First-principles data

Within DFT (r2SCAN), Cu2PdCl4 (space group I4/m) is found to have an energy of formation of -0.62 eV/atom. Within r2SCAN+U, BaSrTiF6 (space group C2/m, monoclinic) is found to have an energy of formation of -3.88 eV/atom. Within DFT (r2SCAN), Na5CoO2S (space group P4/mmm) is found to have an energy of formation of -1.26 eV/atom. Within DFT-LDA, In2SnS (space group I-42d) is found to have an energy of formation of -0.24 eV/atom. YBiCoO6 (space group Pna2_1, orthorhombic) was studied in r2SCAN+U+rVV10, where its energy of formation equals -1.77 eV/atom. LiTl (space group Fd-3m, cubic) was studied in DFT (r2SCAN), where its energy of formation equals -0.19 eV/atom. When LiTl (β-brass type, Pm-3m) is measured, the formation enthalpy is -53.6 kJ/mol (298 K). Sr3Cu4Si4 (space group Immm, orthorhombic) was studied in DFT (r2SCAN), where its energy of formation equals -0.38 eV/atom. Within DFT (r2SCAN), RuRh2IrGa4 (space group R-3m, rhombohedral) is found to have an energy of formation of -0.60 eV/atom. Within DFT (r2SCAN), AgAsSe2 (space group R-3m, rhombohedral) is found to have an energy of formation of -0.08 eV/atom. In the lab, AgAsSe2 (phase not stated) shows a formation enthalpy of -54.4 kJ/mol, or -0.141 eV/atom (298 K, EMF). Ir2AgPt3Ni2Al8 (space group Amm2, orthorhombic) was studied in vdW-DF2 (remark: doubtful: it includes the strain energy of another functional's geometry), where its energy of formation equals -0.62 eV/atom. An ultrathin sheet of Sb2SSe2 was studied in r2SCAN+D3(BJ), where its energy of formation equals -0.24 eV/atom. Within DFT (PBEsol), Sr2AuO2Cl (space group R-3m, rhombohedral) is found to have an energy of formation of -2.14 eV/atom. Within DFT (PBEsol), Zr4N5 (space group C2/m, monoclinic) is found to have an energy of formation of -1.75 eV/atom. Sr2MnHfO6 (space group Fm-3m) was studied in r2SCAN+U, where its energy of formation equals -3.15 eV/atom. Within PET-OMat-S (machine-learned potential), MnAl5 (space group P6_322, hexagonal) is found to have an energy of formation of -0.13 eV/atom. K3Pm2TbS6 (space group C2/m, monoclinic) was studied in r2SCAN+rVV10, where its energy of formation equals -2.17 eV/atom. Within r2SCAN, corrected for spin-orbit coupling, A15 Ti3Ir (space group Pm-3n, cubic) is found to have an energy of formation of -0.62 eV/atom. Pd4Cu3Sn (space group P4/mmm, tetragonal) was studied in DFT (r2SCAN), where its energy of formation equals -0.29 eV/atom. Within MACE-MPA-0 (machine-learned potential), KAgO2 (space group C2/m, monoclinic) is found to have an energy of formation of -0.79 eV/atom. Within PET-MAD-S 1.6 (machine-learned potential), CuHfN2 (space group I4_1/amd, tetragonal) is found to have an energy of formation of -0.89 eV/atom. Within r2SCAN+rVV10, C6H4AgN3O3 (space group P-1, triclinic) is found to have an energy of formation of -0.31 eV/atom. Within DFT (r2SCAN), La2SbH3 (space group C2/m, monoclinic) is found to have an energy of formation of -0.96 eV/atom. Ni2S3 (space group R-3c, rhombohedral) was studied in DFT (r2SCAN), where its energy of formation equals -0.37 eV/atom. MoMn2B4 (space group Immm) was studied in PET-OMat-S (machine-learned potential), where its energy of formation equals -0.47 eV/atom.